Simulation summary

Formula & Symmetry & System & Functional & Result & measured \\
\hline
ε-Hf$_3$N$_2$ & - & (0001)-plane biaxial strain: -2% & r2SCAN+rVV10 & electronic DOS in a window of about ±0.2 eV centered on the Fermi energy 0.269 states/eV per atom & - \\
TiAl$_3$ & Cmmm, orthorhombic & - & GGA-PBE & electronic DOS in a window of about ±0.2 eV centered on the Fermi energy 0.548 states/eV per atom; mean magnitude of the group velocity on the Fermi surface 4.477 10⁵ m/s & - \\
AuAl$_2$ & Fm$\bar{3}$m, cubic & at the lattice parameters of AuIn$_2$ & GGA-PBEsol & electronic DOS in a window of about ±0.2 eV centered on the Fermi energy 0.377 states/eV per atom; mean magnitude of the group velocity on the Fermi surface 9.947 10⁵ m/s & - \\
fluorite-type CoSi2 & Fm-3m & - & r²SCAN & electronic DOS in a window of about ±0.2 eV centered on the Fermi energy 0.321 states/eV per atom; mean magnitude of the group velocity on the Fermi surface 7.895 10⁵ m/s & - \\
fluorite-type PtSn$_2$ & - & - & GGA-PBEsol & electronic DOS in a window of about ±0.2 eV centered on the Fermi energy 0.338 states/eV per atom; mean magnitude of the group velocity on the Fermi surface 9.043 10⁵ m/s; VRH shear modulus G 27.15 GPa; E$_{VRH}$ 75.15 GPa; elastic constant C$_{11}$ 151.8 GPa; elastic constant C$_{12}$ 85.64 GPa & - \\
TiNbCu$_2$ & P$\bar{6}$m2, hexagonal & - & r2SCAN+rVV10 & electronic DOS in a window of about ±0.2 eV centered on the Fermi energy 0.980 states/eV per atom & - \\
AlB2-type TaB$_2$ & P6/mmm, hexagonal & (11$\bar{2}$0) biaxial strain, ε$_∥$ = -3%, ε$_⊥$ = 0 & GGA-PBE & electronic DOS in a window of about ±0.2 eV centered on the Fermi energy 0.311 states/eV per atom; mean magnitude of the group velocity on the Fermi surface 9.161 10⁵ m/s; elastic strain energy 40.02 meV atom⁻¹; mean in-plane stress σ$_∥$ (positive = tensile) -25.35 GPa & - \\
rutile OsO$_2$ & - & at the lattice parameters of RhO$_2$ & LDA & electronic DOS in a window of about ±0.2 eV centered on the Fermi energy 0.587 states/eV per atom & - \\
MoNiAl$_2$ & Fm$\bar{3}$m, cubic & - & r²SCAN & electronic DOS in a window of about ±0.2 eV centered on the Fermi energy 0.794 states/eV per atom; mean magnitude of the group velocity on the Fermi surface 4.116 10⁵ m/s & - \\
Ag$_3$CuSn$_2$ & Immm, orthorhombic & - & GGA-PBE & electronic DOS in a window of about ±0.2 eV centered on the Fermi energy 0.333 states/eV per atom & - \\
ScAg$_2$Al & Fm$\bar{3}$m, cubic & - & LDA (VWN)+SOC & electronic DOS in a window of about ±0.2 eV centered on the Fermi energy 0.407 states/eV per atom; mean magnitude of the group velocity on the Fermi surface 5.967 10⁵ m/s & - \\
NbSe$_2$ & - & free-standing 2D crystal, two monolayers stacked with a 180° twist, selenium above niobium & LDA & electronic DOS in a window of about ±0.2 eV centered on the Fermi energy 0.879 states/eV per atom; interlayer binding energy of the bilayer 0.270 J/m2 & - \\
fluorite-type AuIn$_2$ & - & (111)-plane biaxial strain: +3% & RPBE & electronic DOS in a window of about ±0.2 eV centered on the Fermi energy 0.387 states/eV per atom; mean magnitude of the group velocity on the Fermi surface 10.97 10⁵ m/s; mean in-plane stress σ$_∥$ (positive = tensile) 1.926 GPa & - \\
K & Im-3m & -2.4% biaxial strain in the (110) plane, other dimensions held & GGA-PBE & electronic DOS in a window of about ±0.2 eV centered on the Fermi energy 0.653 states/eV per atom; mean magnitude of the group velocity on the Fermi surface 8.935 10⁵ m/s; direction-averaged Drude plasma frequency 4.672 eV; directionally averaged resistivity–mean free path product 19.78 10⁻¹⁶ Ω m²; elastic strain energy 3.776 meV atom⁻¹; mean in-plane stress σ$_∥$ (positive = tensile) -0.421 GPa & unstrained K (bcc, Im-3m): plasma energy = 3.72 eV (optical) \\
HfZn$_3$ & I4/mmm, tetragonal & at the lattice parameters of HfAl$_3$ & LDA & electronic DOS in a window of about ±0.2 eV centered on the Fermi energy 0.881 states/eV per atom; mean magnitude of the group velocity on the Fermi surface 4.327 10⁵ m/s & - \\
Zr$_2$CN & P4/mmm, tetragonal & - & GGA-PBEsol & electronic DOS in a window of about ±0.2 eV centered on the Fermi energy 0.251 states/eV per atom; mean magnitude of the group velocity on the Fermi surface 8.016 10⁵ m/s; VRH shear modulus G 182.9 GPa; E$_{VRH}$ 442.5 GPa; elastic constant C$_{11}$ 491.3 GPa; elastic constant C$_{12}$ 161.9 GPa & - \\